r²SCAN run on tetragonal SrTiTaIr2 [#119] finished: energy above the convex hull = 20 meV per atom, atomization energy per atom = 6.38 eV per atom, D(EF) = 0.69 per eV per atom, unrenormalized Sommerfeld coefficient γ0 = 8.10 mJ/(mol K²), density ρ = 11.23 g/cm³, E_form (SOC) = -0.644 eV per atom
r2SCAN+rVV10 run on amorphous 58SiO2–26BaO–16ZrO2 (mol%) (remark: a learned potential made the glass) finished: vibrational entropy S_vib at 300 K = 2.26 k_B per atom, zero-point vibrational energy = 85.6 meV per atom
r²SCAN run on tetragonal Cm3Ta2N6 [#139] finished: energy above the convex hull = 11 meV per atom, atomization energy per atom = 6.59 eV per atom, D(EF) = 0.10 per eV per atom, unrenormalized Sommerfeld coefficient γ0 = 0.29 ×10⁻⁴ k_B/K per atom, density ρ = 12.54 g/cm³, total magnetic moment = 0.00 μB per formula unit
r²SCAN run on SrGeO3 [Pm-3m] finished: CV at 50 K = 12.0 J/(mol K), CV at 100 K = 41.5 J/(mol K), CV at 200 K = 80.5 J/(mol K), CV at 298 K = 99.0 J/(mol K), CV at 600 K = 117.0 J/(mol K), CV at 1000 K = 121.5 J/(mol K)